Computed values

formula; symmetry; case; functional; remark; result
Zr-Cr-Pd compound Zr2CrPd; P4/mmm; -; r²SCAN; -; "minimum Zr–Cr interatomic distance 2.84 Å; minimum Zr–Pd interatomic distance 2.90 Å"
WOsB2 (tungsten osmium boride); Amm2; -; r²SCAN; -; "charge-current spin polarization Pj (majority spin positive) 0.00 %; lowest plasma frequency ωp along any direction 4.69 eV; maximum plasma frequency over all directions 7.62 eV; ρ × λ 7.3 10⁻¹⁶ Ω m²; resistivity times electron mean free path along the axis where the product is smallest 4.7 10⁻¹⁶ Ω m²; ρ × λ (worst-case axis) 12.4 10⁻¹⁶ Ω m²"
La-Mg-Ag compound La3Mg9Ag2; Immm; -; r²SCAN; -; "width of the photon-energy range with hyperbolic dispersion 0.00 eV; average interband dielectric loss factor ε″ over the 800–2500 nm band 48"
Y3Mg3N (yttrium magnesium nitride); Fd-3m; -; r²SCAN; -; "main component Vzz of the EFG tensor at Y -7.67 ×10²¹ V/m²; yttrium electric field gradient (EFG) asymmetry parameter 0.20; main component Vzz of the EFG tensor at N -0.65 ×10²¹ V/m²; nitrogen electric field gradient (EFG) asymmetry parameter 0.00; modulus of the nitrogen nuclear quadrupole coupling e²Qq/h 0.322 MHz; highest NQR transition frequency for N 0.242 MHz"
Sr2Ru2Ge2N; C2/m; -; r²SCAN; -; "modulus of the ruthenium nuclear quadrupole coupling e²Qq/h 17.2 MHz; highest NQR transition frequency for Ru 4.94 MHz; main component Vzz of the EFG tensor at Ge 7.64 ×10²¹ V/m²; germanium electric field gradient (EFG) asymmetry parameter 0.19; modulus of the germanium nuclear quadrupole coupling e²Qq/h 36.2 MHz; highest NQR transition frequency for Ge 6.02 MHz"
Cu2HgSiTe3Se; Cm; -; r²SCAN with spin–orbit coupling; The undoped crystal's own electrons and holes change the coefficient by 10 μV/K or more up to 10¹⁸ per cm³ at 300 K, up to 10¹⁹ at 600 K and up to 10²⁰ at 900 K, and the second set's often at heavier doping and lower temperature too. Those values, of which some even have their sign reversed, hang on the gap, and on giving electrons and holes the same relaxation time. r2SCAN usually makes a gap too narrow. HSE06 gives these bands a gap of 0.59 eV; "conductivity-to-relaxation-time ratio (undoped, most conductive direction, 300 K) 0.28 ×10¹⁸ per Ω m s; conductivity-to-relaxation-time ratio (undoped, most conductive direction, 600 K) 1.4 ×10¹⁸ per Ω m s; conductivity-to-relaxation-time ratio (undoped, most conductive direction, 900 K) 3.5 ×10¹⁸ per Ω m s; second-largest eigenvalue of the σ/τ tensor at zero doping and 300 K 0.22 ×10¹⁸ per Ω m s; second-largest eigenvalue of the σ/τ tensor at zero doping and 600 K 1.2 ×10¹⁸ per Ω m s; second-largest eigenvalue of the σ/τ tensor at zero doping and 900 K 2.8 ×10¹⁸ per Ω m s"
Pu-Ru compound PuRu; Pm-3m; (110) facet, 11.7 Å thin film; LDA; doubtful; "N(E) within ~0.2 eV of EF 2.776 states/eV per atom; spin polarisation near the Fermi level 74.66 %; maximum spin magnetic moment on a single atom 4.695 Bohr magnetons"
Ba(BF4)F; Pmn21; -; r²SCAN; -; energy separation between the two highest valence bands 0.00 eV